Calculated properties

Within DFT-PBEsol, LaPdMgGa2 (space group F222) (remark: doubtful: it relaxed to a cell whose proportions differ from the given one's by over 8%) is found to have a unit-cell volume of 404.0 Å³ and a number of formula units Z of 4.
Within SevenNet-0 (machine-learned potential), WMoSi4 (space group Cmmm) is found to have a unit-cell volume (12 atoms) of 164.0 Å³.
Sn2GeSiO8 (space group Cmmm) was studied in DFT-PBE, where its unit-cell volume equals 256.2 Å³ and its number of atoms in the cell equals 24.
aluminum monosulfide (space group R3m) was studied in HSE06+D3, where its unit-cell volume (hexagonal axes, 12 atoms) equals 250.3 Å³ and its volume per atom equals 20.86 Å³.
Within PET-OMat-S (machine-learned potential), Cu3Pb (space group R-3m) is found to have a unit-cell volume (hexagonal axes) of 572.8 Å³ and a number of atoms in the cell of 36.
TiMoGe4 (space group F222) was studied in HISS, where its unit-cell volume (Z = 4) equals 362.6 Å³ and its volume per atom equals 15.11 Å³.
Within r²SCAN+U+rVV10, AgFeBr4 (space group P-42c) is found to have a unit-cell volume of 375.8 Å³ and a number of formula units Z of 2.
C19H13N3 (space group P-1) was studied in r²SCAN+rVV10, where its unit-cell volume equals 704.2 Å³, its number of formula units Z equals 2 and its volume per atom equals 10.06 Å³.